DFT results

Sr$_2$CaGa$_2$P$_4$ (P1) / MACE-MPA-0+D3(BJ) (machine-learned potential) / cell volume (18 atoms) 420.5 Å³
InAlB$_2$Sb$_4$ (I$\bar{4}$2m) / MACE-MPA-0 (machine-learned potential) (remark: doubtful: it relaxed to a cell whose proportions differ from the given one's by over 8%) / unit cell volume 395.6 Å³ / number of atoms in the cell 16 / volume per atom 24.73 Å³
Mg$_2$Cd$_2$Se$_3$S (P1) / GGA-PBEsol (remark: doubtful: two programs disagree under PBEsol) / cell volume V 197.3 Å³ / number of atoms in the cell 8
B1 silver(I) chloride / MACE-MPA-0 (machine-learned potential) / unit cell volume 178.1 Å³ / number of formula units Z 4